Calculated properties

Q: What does MS-PBEl give for PbCdSn2Se4 (C2/m, no. 12)?
A: The unit cell volume (16 atoms) is 433.0 Å³.

Task: estimate the MACE-MPA-0 (machine-learned potential) result for Ir2ZnB2 (I4/mmm, no. 139).
Answer: volume of the unit cell 112.9 Å³ and number of formula units Z 2

Q: What does DFT-HSE06 give for Na3In3SeS5 (P31m, no. 157)?
A: The unit cell volume is 260.1 Å³ and the number of atoms in the cell is 12.

Task: estimate the MS-PBEl result for CdSnAs2 (Fdd2, no. 43).
Answer: conventional cell volume 923.7 Å³ and number of atoms in the cell 32

Task: estimate the DFT-r2SCAN result for Mn2Fe7Si3 (P-1, no. 2).
Answer: conventional cell volume 282.2 Å³ and number of formula units Z 2

Q: What does DFT-PBEsol give for ScCu2 (I4/mmm, no. 139)?
A: The unit cell volume is 87.46 Å³ and the number of atoms in the cell is 6.

Q: What does rVV10 give for VPb2I6 (C2/m, no. 12)?
A: The unit-cell volume (18 atoms) is 717.1 Å³.

Task: estimate the DFT-r2SCAN result for TaNb7N8 (P-6m2).
Answer: cell volume V 170.4 Å³ and number of formula units Z 1